DFT results

monoclinic CaPtGaSn in #12 / r²SCAN / hull distance 10 meV atom⁻¹ / cohesive energy per atom 4.29 eV/atom / DOS(E_F) 0.29 per eV per atom / bare Sommerfeld coefficient 2.72 mJ/(mol K²) / calculated density 8.43 g/cm^3 / heat of formation with spin-orbit effects included -0.806 eV/atom
cubic BaPt4Bi12 in #204 / r2SCAN+rVV10 / hull distance 33 meV atom⁻¹ / cohesive energy per atom 3.67 eV/atom / DOS(E_F) 0.52 per eV per atom / bare Sommerfeld coefficient 20.9 mJ/(mol K²) / calculated density 11.55 g/cm^3 / heat of formation with spin-orbit effects included -0.233 eV/atom